Simulation summary

1. face-centered cubic cobalt: r2SCAN unit-cell volume 43.44 Å³, number of atoms in the cell 4
2. Be₂Zn₃S₅ (R3m, rhombohedral): PET-OMAD-S+D3(BJ) (machine-learned potential) unit cell volume (hexagonal axes) 501.7 Å³, number of atoms in the cell 30, volume per atom 16.72 Å³
3. PbCdGe₂Cl₈ (P1̄, triclinic): r2SCAN+rVV10 cell volume V (Z = 1) 330.2 Å³
4. orthorhombic antiperovskite Ba₃GeO: r2SCAN unit cell volume (Z = 4) 620.8 Å³
5. BaBe2As2 (P-3m1): r2SCAN+rVV10 volume of the unit cell 102.3 Å³, number of formula units Z 1
6. AlCu (P6₃/mmc, hexagonal): rev-vdW-DF2 unit cell volume 54.18 Å³, number of atoms in the cell 4
7. Rh (Fm-3m): PBEsol unit-cell volume 54.53 Å³, number of atoms in the cell 4
8. Sr₃Au₄Bi₄ (Immm, orthorhombic): r2SCAN+rVV10 unit cell volume 638.7 Å³, number of formula units Z 2
9. Sn₂Pb₂SeTe₃ (R3m, rhombohedral): r2SCAN+rVV10 conventional cell volume (hexagonal axes) 758.7 Å³, number of formula units Z 3
10. Ga₂AsTe (R3̄m, rhombohedral): PBEsol unit-cell volume (hexagonal axes) 255.4 Å³, number of atoms in the cell 12, volume per atom 21.28 Å³
11. α-quartz germanium dioxide: rigid-ion Morse (force field) unit cell volume (Z = 3) 149.6 Å³
12. K₃TaO₈ (I4̄2m, tetragonal): SevenNet-l3i5+D3(BJ) (machine-learned potential) unit cell volume (Z = 2) 367.4 Å³, volume per atom 15.31 Å³
13. Ba₂Zn₂PSbF₂ (P4mm, tetragonal): r2SCAN volume of the conventional unit cell 178.3 Å³, number of formula units Z 1
14. NdVO4 (I41/amd): MS2 volume of the conventional unit cell 345.4 Å³, number of atoms in the cell 24, volume per atom 14.39 Å³
15. Mg₂HgZnTe₄ (P3m1, trigonal): r2SCAN unit cell volume (8 atoms) 262.9 Å³
16. Y₃Nb₂Si₃ (P6₃/mcm, hexagonal): r2SCAN volume of the unit cell (16 atoms) 325.9 Å³, volume per atom 20.37 Å³